r2SCAN+rVV10 run on Ba5Au2O2 [C2/m] finished: Ba 5d PDOS at EF (states/eV/Ba atom) = 0.58, Au 5d PDOS at EF (states/eV/Au atom) = 0.025, O 2p PDOS at EF (states/eV/O atom) = 0.051